Computed values

According to r2SCAN with spin–orbit coupling, Li<sub>3</sub>Nb<sub>7</sub>O<sub>19</sub> (P6<sub>3</sub>/m) has a spin splitting of the valence band of 0.00 meV, a VB spin-splitting coefficient α of 0.00 eV Å, a spin splitting of the conduction band of 0.00 meV and a conduction-band spin-splitting coefficient α of 0.00 eV Å. According to r2SCAN+rVV10, Bi (Cmcm) has an Im ε<sub>inter</sub> at ħω = 3 eV of 9.8 and an Im ε<sub>inter</sub> at ħω = 5 eV of 2.5. At the r²SCAN level, CsZr<sub>2</sub>(PO<sub>4</sub>)<sub>3</sub> (R-3c) shows an average on-site IFC (Cs) of 46 N/m, an average on-site IFC (Zr) of 388 N/m, an average on-site IFC (P) of 1006 N/m and an average on-site IFC (O) of 344 N/m. According to r²SCAN, Pt<sub>2</sub>AuIn<sub>2</sub> (P4/mbm) has a Pt 5d partial density of states at the Fermi level per eV per Pt atom of 0.23, an Au 5d partial density of states at the Fermi level per eV per Au atom of 0.086, an In 5s partial density of states at the Fermi level per eV per In atom of 0.072 and an In 5p partial density of states at the Fermi level per eV per In atom of 0.35. At the PBEsol+D3 level, In<sub>2</sub>Ga<sub>5</sub>As<sub>2</sub>Sb<sub>5</sub> (P1) shows a calculated gap between the highest occupied and lowest unoccupied levels of 0.000 eV. At the r²SCAN level, Sr<sub>3</sub>Pd<sub>3</sub>Al (C2/m) shows a N(E<sub>F</sub>) of 0.46 per eV per atom. At the r2SCAN+rVV10 level, a cubic LaMg<sub>2</sub> (100)/rhombohedral NaTmS<sub>2</sub> (10-14) junction shows a shortest interfacial contact distance of 2.77 angstrom and an interfacial dipole of 0.02 eV. At the r²SCAN level, BaBiO<sub>2</sub>Cl (Cmcm) (at 300 kelvin) shows a median MFP of heat-carrying phonons of 21 nm, a median velocity of the phonons responsible for heat conduction of 1.7 km/s and a median lifetime of heat-carrying phonons of 13 ps.